First-principles data

## AlPdPt$_2$ [Fmmm, #69]
DFT-r2SCAN results
plasma frequency: 4.57 eV
rms Fermi velocity: 4.69 ×10⁵ m/s
resistivity times mean free path: 12.0 ×10⁻¹⁶ Ω m²
lowest plasma frequency: 4.30 eV
highest plasma frequency: 4.74 eV
resistivity times mean free path along best axis: 11.2 ×10⁻¹⁶ Ω m²